DFT results

We ran r2SCAN+rVV10 on ordered CdTe0.5S0.5 in P-4m2, #115 and found that its quadrupole coupling size (S) is 6.02 MHz and its highest NQR line (S) is 3.01 MHz.

We ran r2SCAN on Ba(ClO4)2·3H2O in P63/m and found that its quadrupole coupling size (Cl) is 0.038 MHz and its highest NQR line (Cl) is 0.019 MHz.

When Sc2ZrNi4Ge4 in Immm, #71 is calculated with r2SCAN, the quadrupole coupling size (Zr) is 2.31 MHz, the highest NQR line (Zr) is 0.652 MHz, the field gradient Vzz (Ni) is -2.33 ×10²¹ V/m², the field gradient's asymmetry (Ni) is 0.50, the quadrupole coupling size (Ni) is 9.12 MHz and the highest NQR line (Ni) is 4.74 MHz.

We ran r2SCAN on CaAu2Al2 in I4/mmm and found that its quadrupole coupling size (Al) is 1.64 MHz and its highest NQR line (Al) is 0.493 MHz.

We ran r2SCAN+U+rVV10 on CoOF3 in C2/m, #12 and found that its quadrupole coupling size (O) is 8.55 MHz and its highest NQR line (O) is 2.56 MHz.

We ran r2SCAN on HfZr2Co2 in P4/mbm and found that its quadrupole coupling size (Zr) is 19.7 MHz, its highest NQR line (Zr) is 5.32 MHz, its field gradient Vzz (Co) is 6.80 ×10²¹ V/m², its field gradient's asymmetry (Co) is 0.02, its quadrupole coupling size (Co) is 69.0 MHz and its highest NQR line (Co) is 14.8 MHz.

We ran r2SCAN+U on GaCrRuO6 in P4_2nm, #102 and found that its quadrupole coupling size (Cr) is 25.4 MHz, its highest NQR line (Cr) is 12.9 MHz, its field gradient Vzz (Ru) is -3.28 ×10²¹ V/m², its field gradient's asymmetry (Ru) is 0.81, its quadrupole coupling size (Ru) is 36.4 MHz and its highest NQR line (Ru) is 9.95 MHz.

We ran r2SCAN on LaYCoCu in Amm2, #38 and found that its quadrupole coupling size (Cu) is 38.9 MHz and its highest NQR line (Cu) is 19.6 MHz.

We ran r2SCAN on Cs3Mo2O7Br in P6_3/mmc, #194 and found that its quadrupole coupling size (Br) is 10.1 MHz and its highest NQR line (Br) is 5.03 MHz.

When Hf2CoPd in C2/m, #12 is calculated with r2SCAN, the quadrupole coupling size (Pd) is 125 MHz and the highest NQR line (Pd) is 37.0 MHz.

When Pb2TeS in R-3m is calculated with r2SCAN+rVV10, the quadrupole coupling size (S) is 3.70 MHz and the highest NQR line (S) is 1.85 MHz.

We ran r2SCAN on NpNi2Ge2 in I4/mmm, #139 and found that its quadrupole coupling size (Ge) is 44.2 MHz and its highest NQR line (Ge) is 7.37 MHz.

When Au4ZnAl2 in Pbam, #55 is calculated with r2SCAN, the quadrupole coupling size (Al) is 2.34 MHz and the highest NQR line (Al) is 0.633 MHz.

We ran r2SCAN on HfTiCSb in P-6m2, #187 and found that its quadrupole coupling size (Ti) is 6.09 MHz, its highest NQR line (Ti) is 1.31 MHz, its field gradient Vzz (C) is 0.15 ×10²¹ V/m² and its field gradient's asymmetry (C) is 0.00.

When AgTeS2O8 in C2/m is calculated with r2SCAN+rVV10, the quadrupole coupling size (S) is 7.66 MHz and the highest NQR line (S) is 3.98 MHz.

We ran r2SCAN+U on Ca2MnV2O8·2H2O in P-1 and found that its quadrupole coupling size (Mn) is 26.0 MHz, its highest NQR line (Mn) is 7.52 MHz, its field gradient Vzz (V) is 3.42 ×10²¹ V/m², its field gradient's asymmetry (V) is 0.53, its quadrupole coupling size (V) is 4.30 MHz and its highest NQR line (V) is 0.894 MHz.